Calculated properties

formula & space group & case & method & remark & result \\
\hline
orthorhombic MoCs$_2$S$_4$(100) slab & Pnma & CsS-terminated, with CsS$_2$ beneath & r2SCAN+rVV10 & - & outward displacement of the outermost S atoms relative to the slab centre -0.01 Å; outward displacement of the outermost Cs atoms relative to the slab centre -0.09 Å \\
C21H13CdNO4 & P-1 & (100) surface, ending in H (out of C2H) over 2 C (out of C2H) and C2OH & r2SCAN+rVV10 & - & outward displacement of the outermost H atoms relative to the slab centre 0.69 Å \\
orthorhombic PbS(111) slab & Cmcm & PbS-terminated, with PbS beneath & r2SCAN+rVV10 & - & outward displacement of the outermost S atoms relative to the slab centre -0.05 Å; outward displacement of the outermost Pb atoms relative to the slab centre -0.14 Å \\
La2MnVO6 & P21/c & (10-1) surface, ending in O over O and O & r2SCAN+U & - & outward displacement of the outermost O atoms relative to the slab centre -0.25 Å \\
Ba2ZnSbP & P21/m & (100) surface, ending in P over Ba & r2SCAN+rVV10 & - & outward displacement of the outermost P atoms relative to the slab centre 0.15 Å \\
T2-MgAl2C2 & P-3m1 & (10-11) surface, ending in Al over C & DFT (r2SCAN) & - & outward displacement of the outermost Al atoms relative to the slab centre -0.18 Å \\
NiAs-type TiAs(10$\bar{1}$1) slab & - & terminated by a half-occupied layer of Ti, with As beneath & DFT (r2SCAN) & - & outward displacement of the outermost Ti atoms relative to the slab centre -0.49 Å \\
trigonal Cr$_2$Te$_3$(10$\bar{1}$0) slab & P$\bar{3}$1c & terminated by a half-occupied layer of Cr$_2$Te$_4$, with Cr$_3$Te$_4$ beneath & DFT (r2SCAN) & - & outward displacement of the outermost Cr atoms relative to the slab centre -0.41 Å \\
monoclinic Nb$_2$AgPS$_{10}$(100) slab & C2/c & S-terminated, with Ag beneath & r2SCAN+rVV10 & - & outward displacement of the outermost S atoms relative to the slab centre 0.01 Å \\
monoclinic CoCa$_5$O$_6$(10$\bar{1}$) slab & C2/m & CoCa5O6-terminated, with CoCa5O6 beneath & r2SCAN+U & - & outward displacement of the outermost O atoms relative to the slab centre -0.05 Å; outward displacement of the outermost Ca atoms relative to the slab centre 0.01 Å; outward displacement of the outermost Co atoms relative to the slab centre -0.24 Å \\
tetragonal GaHf$_2$Sb$_3$(100) slab & P$\bar{4}$m2 & terminated by a half-occupied layer of HfSb$_2$, with HfGaSb beneath & DFT (r2SCAN) & - & outward displacement of the outermost Hf atoms relative to the slab centre -0.28 Å \\
orthorhombic Sb$_2$TeSe$_5$(100) slab & Cmcm & Sb$_2$TeSe$_5$-terminated, with Sb$_2$TeSe$_5$ beneath & r2SCAN+rVV10 & - & outward displacement of the outermost Sb atoms relative to the slab centre -0.16 Å; outward displacement of the outermost Te atoms relative to the slab centre -0.28 Å \\
Sr2CrN3 & P-1 & (110) surface, ending in Sr over 2 N & DFT (r2SCAN) & The ionisation energy lies outside the usual range, so it may be wrong & outward displacement of the outermost Sr atoms relative to the slab centre -0.14 Å \\
L21 GaNi$_2$Sc(100) slab & - & terminated by a half-occupied layer of Ni, with ScGa beneath & DFT (r2SCAN) & - & outward displacement of the outermost Ni atoms relative to the slab centre -0.31 Å \\
trigonal PtBaTeO$_6$(11$\bar{2}$2) slab & P312 & O-terminated, with 2 O beneath & DFT (r2SCAN) & - & outward displacement of the outermost O atoms relative to the slab centre -0.34 Å \\
rhombohedral Ba$_2$TeSe(21$\bar{3}$4) slab & R$\bar{3}$m & Ba$_2$TeSe-terminated, with Ba$_2$TeSe beneath & r2SCAN+rVV10 & - & outward displacement of the outermost Ba atoms relative to the slab centre -0.12 Å; outward displacement of the outermost Se atoms relative to the slab centre -0.16 Å; outward displacement of the outermost Te atoms relative to the slab centre 0.12 Å \\
Bi2PdO4 & P4/ncc & (001) surface, ending in PdO4 over 4 Bi & DFT (r2SCAN) & - & outward displacement of the outermost O atoms relative to the slab centre -0.20 Å; outward displacement of the outermost Pd atoms relative to the slab centre -0.08 Å \\
beta-FeTiH(100) slab & Pmma & terminated by a half-occupied layer of H, with TiFe beneath & DFT (r2SCAN) & - & outward displacement of the outermost H atoms relative to the slab centre -0.05 Å \\
spinel Cr$_2$CuSe$_4$(111) slab & - & terminated by a half-occupied layer of Cr, with Cu beneath & DFT (r2SCAN) & - & outward displacement of the outermost Cr atoms relative to the slab centre -0.29 Å \\
monoclinic Mn$_2$O$_4$B(10$\bar{1}$) slab & P2$_1$/c & Mn$_2$O$_3$B-terminated, with O beneath & r2SCAN+U & - & outward displacement of the outermost B atoms relative to the slab centre -0.06 Å \\
orthorhombic Pd$_2$V(001) slab & Immm & Pd-terminated, with V beneath & DFT (r2SCAN) & - & outward displacement of the outermost Pd atoms relative to the slab centre 0.00 Å \\
chalcopyrite AlGaAs$_2$(101) slab & - & terminated by a half-occupied layer of As, with Ga, As and Al beneath & DFT (r2SCAN) & - & outward displacement of the outermost As atoms relative to the slab centre -0.21 Å \\
La5Zn2Sn & I4/mcm & (100) surface, ending in 2 La over Zn & DFT (r2SCAN) & - & outward displacement of the outermost La atoms relative to the slab centre -0.23 Å \\
tetragonal Co$_2$O$_5$P(001) slab & I4$_1$/amd & terminated by a half-occupied layer of Co, with 2 O beneath & DFT (r2SCAN) & - & outward displacement of the outermost Co atoms relative to the slab centre -0.64 Å \\